Computed values

formula & space group & theory & cell volume V (Z = 8) [Å³] \\
\hline
TaCuBa$_2$Te$_5$ & Pm & r²SCAN & 2461 \\